Computed values

Compound & Space group & Case & Functional & Remark & Result & experiment \\
\hline
HfMo$_4$Se$_9$Te & P3m1, trigonal & - & BEEF-vdW & - & near-Fermi-level density of states (DOS, window half-width ≈ 0.4 eV) 0.642 states/eV per atom & - \\
Ag$_2$HgICl$_3$ & Cm, monoclinic & - & r2SCAN+rVV10 & - & average Bader charge of Ag 0.56 e; average Bader charge of Hg 0.75 e; average Bader charge of I -0.15 e; average Bader charge of Cl -0.57 e & - \\
Cd$_7$P$_2$O$_4$S$_6$F$_4$ & P$\bar{4}$, tetragonal & - & HSE06 hybrid DFT & - & calculated band gap E$_g$ 2.43 eV & - \\
InGaZnO4 & P2/m & interstitial F next to interstitial F, an ordered alloy & r2SCAN meta-GGA & - & charge-state transition level (0/-2) referenced to the VBM 0.93 eV & - \\
inverse trirutile Cr$_2$WO$_6$ & - & - & r2SCAN+U & - & elastic shear modulus 115 GPa; Young's modulus (Y) 296 GPa; ν 0.29; crystallographic density D$_x$ 6.81 g/cm³; hydrostatic bulk modulus 232 GPa; A^U 1.7 & density 6680 kg/m³ \\
Pb$_5$Ge$_6$C & P3m1, trigonal & in the unit cell of Sn$_5$Ge$_6$C & GGA-PBEsol & - & reflectance (589 nm) 46.76 %; index of refraction at 589 nm 3.836; 589 nm extinction coefficient 2.331; index of refraction at 193 nm 0.757; 193 nm extinction coefficient 2.195 & - \\
Cu$_2$ZnCdV$_2$O$_8$ & C2/m, monoclinic & - & GGA-PBEsol & - & lowest zone-center optical phonon frequency (negative if imaginary) 50.91 1/cm; average high-frequency dielectric constant 6.706; polarization-averaged long-wavelength refractive index 2.590 & - \\
K$_3$CrS$_3$ & C2/m, monoclinic & - & r2SCAN+rVV10 shifted to the HSE06 gap & - & calculated blueshift of the absorption onset from the bandgap 0.01 eV; direct absorption edge (α = 10 μm⁻¹) 1.25 eV; direct absorption coefficient at 589 nm 1.3 per μm; photovoltaic efficiency limit of a 0.5 μm film from direct optical transitions 28.1 % & - \\
Mg2ScPd3 & P4/mmm & +3% uniaxial strain along [110] & GGA-PBEsol & - & atomic volume 16.4 Å³/atom & - \\
BaAu$_2$InGe & P4/nmm, tetragonal & - & r2SCAN meta-GGA & - & reflectance at a wavelength of 450 nm 48 %; reflectance at a wavelength of 550 nm 56 %; reflectance at a wavelength of 633 nm 58 %; reflectance at a wavelength of 650 nm 57 % & - \\
Ni8SnGe & C2/m & - & GGA-PBEsol & without LO-TO splitting & highest optical phonon frequency at Γ 324 1/cm & - \\
Sn$_3$SiGe$_4$ & Cm, monoclinic & uniaxially strained by -1.5% along [001] & HSE06 hybrid DFT & - & atomic volume 26.8 Å³/atom & - \\
Ca$_4$Ta$_6$O$_{19}$ & I23, cubic & - & r2SCAN meta-GGA & - & wavenumber of the most intense infrared band 268 1/cm; I$_{IR}$ of the strongest band 7352 km/mol; sum of IR intensities 37506 km/mol; ω$_{LO}$,max 818 1/cm & - \\
LiNdOSe & P4/nmm, tetragonal & - & r2SCAN meta-GGA & - & CBM effective mass 0.46 m₀ & - \\
IrPTe & Pbca, orthorhombic & - & r2SCAN with spin–orbit coupling & The undoped crystal's own electrons and holes change the coefficient by 10 μV/K or more up to 10¹⁸ per cm³ at 900 K, and the second set's often at heavier doping and lower temperature too. Those values hang on the gap, and on giving electrons and holes the same relaxation time. r2SCAN usually makes a gap too narrow. HSE06 gives these bands a gap of 1.54 eV & Seebeck tensor component S$_{aa}$ at 600 K without doping 100 μV K⁻¹; thermoelectric power of the undoped crystal parallel to the b axis at 600 K -159 μV K⁻¹; thermoelectric power of the undoped crystal parallel to the b axis at 900 K -107 μV K⁻¹; Seebeck coefficient S$_c$ of the undoped material at 600 K -137 μV K⁻¹; Seebeck coefficient S$_c$ of the undoped material at 900 K -87 μV K⁻¹ & - \\
KEuPSe$_4$ & Pnma, orthorhombic & - & r2SCAN+rVV10 & - & saturation magnetization 0.41 T & - \\
Ba$_2$Sn$_{0.722}$Zr$_{0.278}$O$_4$ & I4/mmm, tetragonal & configurationally random alloy & r2SCAN meta-GGA & - & ⟨d$_{NN}$(Sn–O)⟩ 2.08 Å; ⟨d$_{NN}$(Zr–O)⟩ 2.10 Å & - \\
Pt2AuCu & P4/mmm & - & GGA-PBEsol & - & Debye temperature from elastic wave velocities 231.4 K & - \\
Mn$_{13}$O$_{16}$(PO$_4$)$_2$ & I2$_1$2$_1$2$_1$, orthorhombic & - & r2SCAN+U & - & magnetization M 1.36 μB per atom & - \\
GeAsTe$_3$ & P$\bar{3}$1m, trigonal & - & r2SCAN with spin–orbit coupling & The undoped crystal's own electrons and holes change the coefficient by 10 μV/K or more up to 10¹⁹ per cm³ at 600 K and up to 10²⁰ at 900 K, and the second set's often at heavier doping and lower temperature too. Those values, of which some even have their sign reversed, hang on the gap, and on giving electrons and holes the same relaxation time. r2SCAN usually makes a gap too narrow. HSE06 gives these bands a gap of 0.53 eV & S (undoped, 300 K) -332 μV K⁻¹; S (undoped, 600 K) -154 μV K⁻¹; S (undoped, 900 K) -91 μV K⁻¹ & - \\
dilead trioxide (Pb$_2$O$_3$) & P2$_1$/c, monoclinic & single point on the r2SCAN geometry & G₀W₀@r2SCAN & - & calculated band gap E$_g$ 2.21 eV & - \\
Zr$_4$GeC$_2$ & Cmcm, orthorhombic & - & r2SCAN meta-GGA & - & average Bader charge of Zr 1.54 e; average Bader charge of Ge -1.81 e; average Bader charge of C -2.18 e & - \\
La3Ti2O4N3 & I-4m2 & - & r2SCAN meta-GGA & - & distance to the convex hull 30 meV/atom; E$_{coh}$ 6.68 eV/atom; crystallographic density D$_x$ 6.42 g/cm³ & - \\
CaZr$_2$Pt$_2$ & I4/mmm, tetragonal & - & r2SCAN meta-GGA & without LO-TO splitting & highest optical phonon frequency at Γ 230 1/cm & - \\